Computed values

rhombohedral ordered InSe0.5S0.5 (R3m, #160) / PBE+D3 / unit-cell volume (hexagonal axes): 339.2 Å³ / number of atoms in the cell: 12
cubic Ni-Cu-In compound Ni2CuIn (Fm-3m, #225) / LDA / unit-cell volume (Z = 4): 198.2 Å³ / volume per atom: 12.39 Å³
Ca2F3Br (R3m) / PBEsol / unit-cell volume (hexagonal axes): 315.0 Å³ / number of formula units Z: 3
CsCl-type cesium auride (Pm-3m, #221) / MS2 / unit-cell volume: 77.45 Å³ / number of atoms in the cell: 2